Experimental results

compound & method & volume of the conventional unit cell [Å³] \\
\hline
MgBr2 (hexagonal, P-3m1, Z = 1) & experiment & 79.31 \\
Ta5Ge3 (α, tetragonal, I4/mcm, Z = 4) & experiment & 523.2 \\